{"formula": "HgCl2", "sg": "R-3m", "case": "on the lattice of CdCl2", "xc": "optB88-vdW", "elastic constant C33 [GPa]": 35.85, "elastic constant C44 [GPa]": 7.36, "ν_VRH": 0.349}
{"formula": "PrRu4P12", "sg": "Im-3", "xc": "LAK", "elastic constant C33 [GPa]": 289, "elastic constant C44 [GPa]": 111, "elastic constant C66 [GPa]": 111}